First-principles data

Formula & Space group & Case & Theory & Remark & Result & measured \\
\hline
HgAlGaS4 & I-4 & - & r²SCAN & doubtful: it includes the strain energy of another functional's geometry & formation energy -0.9 eV per atom & - \\
Ba2TbO3I & P4/nmm & - & r2SCAN+rVV10 & - & volume 23 Å³ per atom & - \\
BaNiSi & P4/nmm & - & r2SCAN+rVV10 & - & net magnetic moment 0.0 μB per atom & - \\
MnRhBe2 & Fm-3m & - & r²SCAN & - & volume 11 Å³ per atom & - \\
RaSrI4 & P21 & - & HSEsol & - & formation energy -1.9 eV per atom & - \\
AlB2-type NbB2 & P6/mmm & -0.5% uniaxial strain along [0001] & GGA-PBEsol & - & density of states within about 0.2 eV of the Fermi level 0.329 states/eV per atom; mean Fermi velocity 8.315 10⁵ m/s; Drude plasma energy (mean over directions) 8.510 eV; Drude plasma energy (in the basal plane) 8.377 eV; Drude plasma energy (along c) 8.771 eV; resistivity times mean free path, ρλ (mean over directions) 6.051 10⁻¹⁶ Ω m² & - \\
simple cubic Po (100) surface & - & - & r2SCAN+rVV10 & - & work function 4.5 eV & - \\
Os & P63/mmc & - & r²SCAN & - & density 22.54 g/cm³; energy above competing phases 1 meV/atom; cohesive energy 8.12 eV/atom; states at Fermi level 0.58 per eV per atom & density = 22.58 g/cm³ (hexagonal, 293 K), cohesive energy = 782 kJ/mol (enthalpy of atomization) \\